Within r2SCAN+rVV10, Ca2ZnSb2 [Ibam] is found to have a CV,m at 50 K of 50.0 J/(mol K), a CV,m at 100 K of 93.0 J/(mol K), a CV,m at 200 K of 115.0 J/(mol K), a CV,m at 298 K of 120.5 J/(mol K), a CV,m at 600 K of 123.5 J/(mol K) and a CV,m at 1000 K of 124.5 J/(mol K).

Be₃Mn₄Ge₃O₁₂S [P4̄3n, #218] was studied in r2SCAN+U, where its S_vib(50 K) equals 25 J/(mol K), its S_vib(100 K) equals 99 J/(mol K), its S_vib(200 K) equals 262 J/(mol K), its S_vib(298 K) equals 402 J/(mol K), its S_vib(600 K) equals 727 J/(mol K) and its S_vib(1000 K) equals 1000 J/(mol K).

Tb [P63/mmc] was studied in DFT (r2SCAN), where its DOS at EF equals 0.97 per eV per atom, its bare Sommerfeld coefficient equals 2.28 mJ/(mol K²), its calculated density equals 8.16 g/cm^3 and its net non-4f magnetic moment equals 0.00 μB per formula unit. Experimentally, Tb (hexagonal, P63/mmc) has a density of 8.27 g/cm³ (293 K). Experimentally, Tb (α′, Cmcm) has a Sommerfeld coefficient of 3.71 mJ/(mol K²).

Within DFT (r2SCAN), Ag₂Ru₂O₇ [C2/m, #12] is found to have a CV,m at 50 K of 63 J/(mol K), a CV,m at 100 K of 118 J/(mol K), a CV,m at 200 K of 183 J/(mol K), a CV,m at 298 K of 217 J/(mol K), a CV,m at 600 K of 255 J/(mol K) and a CV,m at 1000 K of 267 J/(mol K).

PbBAsO5 [P31] was studied in DFT (r2SCAN), where its CV,m at 50 K equals 35.2 J/(mol K), its CV,m at 100 K equals 65.6 J/(mol K), its CV,m at 200 K equals 106.4 J/(mol K), its CV,m at 298 K equals 134.4 J/(mol K), its CV,m at 600 K equals 175.2 J/(mol K) and its CV,m at 1000 K equals 189.6 J/(mol K).

TiGaB [P6̄m2, #187] was studied in PBEsol+DMFT, where its Sommerfeld parameter γ equals 0.837 mJ/(mol K²).

SrPdF₄ [I4/mcm, #140] was studied in DFT (r2SCAN), where its S_vib(50 K) equals 14.4 J/(mol K), its S_vib(100 K) equals 49.2 J/(mol K), its S_vib(200 K) equals 113.4 J/(mol K), its S_vib(298 K) equals 162.6 J/(mol K), its S_vib(600 K) equals 259.2 J/(mol K) and its S_vib(1000 K) equals 333.6 J/(mol K).

Th3PaSe4 [I4/mmm] was studied in r2SCAN+rVV10, where its ΔE_hull equals 45 meV atom⁻¹, its cohesive energy equals 6.22 eV/atom, its DOS at EF equals 0.86 per eV per atom, its bare Sommerfeld coefficient equals 16.16 mJ/(mol K²), its calculated density equals 10.18 g/cm^3 and its ΔHf (incl. SOC) equals -1.626 eV/atom.